Task: estimate the r2SCAN result for ordered Zr0.5Ti0.5Si2 (Amm2).
Answer: formation energy -0.60 eV per atom

Task: estimate the HSE06 result for a (010) slab of SrAg2In5 intermetallic (thickness ≈ 12 Å, indices referred to the ordered cell, Pb substituted for the outermost In).
Answer: density of states within about 0.2 eV of the Fermi level 0.373 states/eV per atom

Task: estimate the r2SCAN+rVV10 result for PbF4 (I4/mmm).
Answer: electrons per atom (filled shells, Pb 6s) 0.8, band centre from the valence band top (filled shells, Pb 6s) -5.89 eV, electrons per atom (filled shells, Pb 6p) 0.6, band centre from the valence band top (filled shells, Pb 6p) -2.66 eV, electrons per atom (filled shells, F 2p) 5.5 and band centre from the valence band top (filled shells, F 2p) -1.18 eV

Q: What does r2SCAN+rVV10 with HSE06 band edges give for R3m MoS2(0001) on I-42d AgAlS2(101)?
A: The valence offset (film less substrate) is 0.51 eV and the conduction offset (film less substrate) is -1.28 eV.